{"formula": "TbVO4 (terbium vanadate)", "sg": "I41/amd", "xc": "Boltzmann equation in r2SCAN", "coherence fraction κC/(κP + κC) at 300 K from r2SCAN BTE calculations [%]": 4.00, "κph anisotropy ratio (max/min, 300 K, r2SCAN-BTE)": 1.27, "smallest eigenvalue of the κL tensor at 300 K (r2SCAN-BTE) [W/(m·K)]": 7.88, "⟨Γ/ω⟩ (phonon BTE, r2SCAN, 300 K) [%]": 2.00, "isotropic average of the lattice thermal conductivity at 300 K at the r2SCAN level [W/(m·K)]": 8.59}
{"formula": "Li2CuVS4", "sg": "Pma2", "xc": "Boltzmann equation in r2SCAN", "coherence fraction κC/(κP + κC) at 300 K from r2SCAN BTE calculations [%]": 4.97, "ratio of the largest to the smallest principal lattice thermal conductivity at 300 K calculated with r2SCAN": 1.6, "minimum over directions of the r2SCAN lattice thermal conductivity (LTC) at 300 K [W/(m·K)]": 1.76, "r2SCAN average phonon linewidth-to-frequency ratio at 300 K [%]": 2.9, "orientation-averaged phonon thermal conductivity at 300 K from r²SCAN Boltzmann transport calculations [W/(m·K)]": 2.29}
{"formula": "TiSn3O8", "sg": "Cmmm", "xc": "Boltzmann equation in r2SCAN", "coherence fraction κC/(κP + κC) at 300 K from r2SCAN BTE calculations [%]": 1.73, "κph anisotropy ratio (max/min, 300 K, r2SCAN-BTE)": 1.49, "smallest eigenvalue of the κL tensor at 300 K (r2SCAN-BTE) [W/(m·K)]": 18.81, "⟨Γ/ω⟩ (phonon BTE, r2SCAN, 300 K) [%]": 1.30, "isotropic average of the lattice thermal conductivity at 300 K at the r2SCAN level [W/(m·K)]": 22.9}
{"formula": "NaSb3O4Cl2", "sg": "Amm2", "xc": "Boltzmann equation in r2SCAN+rVV10", "coherence fraction κC/(κP + κC) at 300 K from r2SCAN BTE calculations [%]": 10.83, "κph anisotropy ratio (max/min, 300 K, r2SCAN-BTE)": 3.36, "smallest eigenvalue of the κL tensor at 300 K (r2SCAN-BTE) [W/(m·K)]": 1.23, "⟨Γ/ω⟩ (phonon BTE, r2SCAN, 300 K) [%]": 4.18, "orientation-averaged phonon thermal conductivity at 300 K from r²SCAN Boltzmann transport calculations [W/(m·K)]": 3.05}
{"formula": "Ba2CaUO6", "sg": "P21/c", "xc": "Boltzmann equation in r2SCAN", "coherence fraction κC/(κP + κC) at 300 K from r2SCAN BTE calculations [%]": 24.27, "κph anisotropy ratio (max/min, 300 K, r2SCAN-BTE)": 1.16, "smallest eigenvalue of the κL tensor at 300 K (r2SCAN-BTE) [W/(m·K)]": 1.39, "r2SCAN average phonon linewidth-to-frequency ratio at 300 K [%]": 4.4, "orientation-averaged phonon thermal conductivity at 300 K from r²SCAN Boltzmann transport calculations [W/(m·K)]": 1.51}
{"formula": "HfNiSi", "sg": "P-62m", "xc": "Boltzmann equation in r2SCAN", "coherence fraction κC/(κP + κC) at 300 K from r2SCAN BTE calculations [%]": 1.47, "⟨Γ/ω⟩ (phonon BTE, r2SCAN, 300 K) [%]": 1.36}
{"formula": "Ca2ZrTiSi2O10", "sg": "P-1", "xc": "Boltzmann equation in r2SCAN", "coherence fraction κC/(κP + κC) at 300 K from r2SCAN BTE calculations [%]": 18.20, "κph anisotropy ratio (max/min, 300 K, r2SCAN-BTE)": 1.45, "smallest eigenvalue of the κL tensor at 300 K (r2SCAN-BTE) [W/(m·K)]": 2.60, "r2SCAN average phonon linewidth-to-frequency ratio at 300 K [%]": 3.1, "orientation-averaged phonon thermal conductivity at 300 K from r²SCAN Boltzmann transport calculations [W/(m·K)]": 3.29}
{"formula": "Cu2MgSnTe4", "sg": "I-42m", "xc": "Boltzmann equation in r2SCAN", "coherence fraction κC/(κP + κC) at 300 K from r2SCAN BTE calculations [%]": 1.19, "κph anisotropy ratio (max/min, 300 K, r2SCAN-BTE)": 1.21, "smallest eigenvalue of the κL tensor at 300 K (r2SCAN-BTE) [W/(m·K)]": 5.32, "⟨Γ/ω⟩ (phonon BTE, r2SCAN, 300 K) [%]": 1.57, "isotropic average of the lattice thermal conductivity at 300 K at the r2SCAN level [W/(m·K)]": 6.07}
{"formula": "Y3InO6", "sg": "Cmc21", "xc": "Boltzmann equation in r2SCAN", "coherence fraction κC/(κP + κC) at 300 K from r2SCAN BTE calculations [%]": 12.78, "κph anisotropy ratio (max/min, 300 K, r2SCAN-BTE)": 1.46, "minimum over directions of the r2SCAN lattice thermal conductivity (LTC) at 300 K [W/(m·K)]": 3.12, "⟨Γ/ω⟩ (phonon BTE, r2SCAN, 300 K) [%]": 2.15, "orientation-averaged phonon thermal conductivity at 300 K from r²SCAN Boltzmann transport calculations [W/(m·K)]": 3.63}
{"formula": "chalcopyrite MgSnP2", "xc": "Boltzmann equation in r2SCAN", "coherence fraction κC/(κP + κC) at 300 K from r2SCAN BTE calculations [%]": 0.66, "κph anisotropy ratio (max/min, 300 K, r2SCAN-BTE)": 1.16, "smallest eigenvalue of the κL tensor at 300 K (r2SCAN-BTE) [W/(m·K)]": 18.48, "⟨Γ/ω⟩ (phonon BTE, r2SCAN, 300 K) [%]": 0.72, "isotropic average of the lattice thermal conductivity at 300 K at the r2SCAN level [W/(m·K)]": 19.5}
{"formula": "Ga4SnSb2Te", "sg": "I-42m", "xc": "Boltzmann equation in r2SCAN+rVV10", "coherence fraction κC/(κP + κC) at 300 K from r2SCAN BTE calculations [%]": 1.00, "κph anisotropy ratio (max/min, 300 K, r2SCAN-BTE)": 1.11, "smallest eigenvalue of the κL tensor at 300 K (r2SCAN-BTE) [W/(m·K)]": 13.39, "⟨Γ/ω⟩ (phonon BTE, r2SCAN, 300 K) [%]": 0.70, "isotropically averaged lattice contribution to the thermal conductivity at 300 K (vdW-corrected r2SCAN) [W/(m·K)]": 14.39}
{"formula": "SrBi2Te4", "sg": "R-3m", "xc": "Boltzmann equation in r2SCAN+rVV10", "coherence fraction κC/(κP + κC) at 300 K from r2SCAN BTE calculations [%]": 5.72, "κph anisotropy ratio (max/min, 300 K, r2SCAN-BTE)": 2.88, "smallest eigenvalue of the κL tensor at 300 K (r2SCAN-BTE) [W/(m·K)]": 0.82, "⟨Γ/ω⟩ (phonon BTE, r2SCAN, 300 K) [%]": 1.85, "orientation-averaged phonon thermal conductivity at 300 K from r²SCAN Boltzmann transport calculations [W/(m·K)]": 1.86}